Simulation summary

crystal, symmetry, system, method, remark, result
BiSc(BO3)2, R-3, at 600 K, r2SCAN, -, Λ_median of heat-carrying phonons 6.0 nm; median group velocity of heat-carrying phonons 2.7 km/s; median lifetime of the phonons responsible for heat conduction 2.5 ps
Gd3CuO6, #2, temperature: 300, r2SCAN+U, without scattering by spins, "largest principal value of the r2SCAN+U BTE lattice thermal conductivity tensor at 300 K 4.13 W/(m·K); directionally averaged isotopically pure lattice thermal conductivity κ_lat at 300 K from the Boltzmann transport equation with r²SCAN+U 3.79 W/(m·K); a-axis lattice thermal conductivity κ_lat at 300 K (r2SCAN+U, phonon BTE) 4.11 W/(m·K); b-axis lattice thermal conductivity κl at T = 300 K from Boltzmann transport theory at the r²SCAN+U level 4.08 W/(m·K); c-axis lattice thermal conductivity at 300 K from the Boltzmann transport equation with r2SCAN+U 3.24 W/(m·K)"
Sr2TiIrO6, #225, -, r2SCAN, -, formation energy per atom -2.7 eV per atom
Y2Mg3Cu4, #12, -, r2SCAN, -, elastic tensor component C11 74.4 GPa; elastic tensor component C12 59.9 GPa; elastic tensor component C13 50.9 GPa; elastic tensor component C22 94.3 GPa; elastic tensor component C23 61.4 GPa; elastic tensor component C33 103 GPa
NiMn3Cr2(PO4)6, #1, -, r2SCAN+U, -, theoretical energy band gap 0.8 eV
Ti4SiAsN2, #187, -, r2SCAN, -, "plasma frequency 4.03 eV; root-mean-square Fermi velocity 4.31 ×10⁵ m/s; electrical resistivity times electron MFP 14.5 ×10⁻¹⁶ Ω m²; ħω_p,min 2.97 eV; largest principal plasma frequency 4.46 eV; resistivity–mean free path product along the best axis 11.9 ×10⁻¹⁶ Ω m²"
CaNpF6, #225, -, r2SCAN+U, -, saturation magnetization 0.20 T
Ho2Be2GeO7, P-421m, -, r2SCAN, -, electron density-of-states effective mass 0.49 m_0; effective density of states in the conduction band at 300 K 8.5e+18 cm^-3; splitting between the lowest and second-lowest conduction bands 0.95 eV
Ca2Pd5Cu2In, #127, -, r2SCAN, -, volume per atom 17 Å3/atom
LiGdW2O8 (lithium gadolinium tungstate), #13, -, r2SCAN, -, EFG tensor eigenvalue Vzz for Li 0.124 ×10²¹ V/m²; EFG asymmetry parameter η at the Li site 0.79; magnitude of the Li quadrupole coupling constant 0.120 MHz; frequency of the uppermost Li NQR line 0.066 MHz; EFG tensor eigenvalue Vzz for Gd 14.0 ×10²¹ V/m²; EFG asymmetry parameter η at the Gd site 0.87
YIrSn, #62, -, r2SCAN, -, root-mean-square displacement of Y along one axis at 298 K 0.086 angstrom; root-mean-square displacement of Ir along one axis at 298 K 0.083 angstrom; root-mean-square displacement of Sn along one axis at 298 K 0.081 angstrom
BaCa2Y6O12, P-6, electrons, r2SCAN + spin-orbit coupling, -, 600 K Seebeck coefficient when doped to 1e+18 carriers per cubic centimeter -620 μV K⁻¹; 600 K Seebeck coefficient when doped to 1e+19 carriers per cubic centimeter -422 μV K⁻¹; 600 K Seebeck coefficient when doped to 1e+20 carriers per cubic centimeter -226 μV K⁻¹; 600 K Seebeck coefficient when doped to 1e+21 carriers per cubic centimeter -27 μV K⁻¹
K2In3, #139, -, r2SCAN + spin-orbit coupling, -, magnitude of the valence-band spin splitting 0.00 meV; spin-splitting parameter α of the valence band 0.00 eV Å; magnitude of the conduction-band spin splitting 0.00 meV; k-linear conduction-band spin-splitting coefficient 0.00 eV Å
SbBSeS3, P21/c, -, r2SCAN+rVV10, -, net magnetization 0.0 Bohr magnetons per atom
calcite (calcium carbonate), -, "(10-11) surface, terminated by a half-occupied layer of CaO2, with CO beneath, from the bulk band edges", r2SCAN, -, surface electron affinity (EA) 0.6 eV
MnAuSb, F-43m, -, r2SCAN, -, interband imaginary permittivity ε″ at 3 eV 9.6; interband imaginary permittivity ε″ at 5 eV 6.1